Simulation summary

r²SCAN+rVV10 gives monoclinic HfO2(10-1)/Sr3SiO5(100), fit 2 a work per unit area to separate the interface into two free surfaces of 1.82 J/m², a shortest film–substrate distance of 2.05 angstrom and an interface dipole potential of 1.44 eV.

r²SCAN+rVV10 predicts that I-42d CuGaSe2(110) on F-43m GaP(110) has a reversible work per unit area to separate the interface into two free surfaces of 1.56 J/m², a shortest cross-interface distance d_min of 2.20 angstrom and an interface dipole energy of 0.00 eV.

r²SCAN+rVV10 predicts that BaZnO2(10-12)/AlGaAs2(100) [zincblende (110)], fit 2 has a work per unit area to separate the interface into two free surfaces of 2.12 J/m², a shortest film–substrate distance of 1.73 angstrom and an interface dipole potential of -1.73 eV.

r²SCAN+rVV10 predicts that Mg2Si(110)/CsHgF3(100), fit 3 has a work per unit area to separate the interface into two free surfaces of 3.34 J/m² and a shortest film–substrate distance of 1.83 angstrom.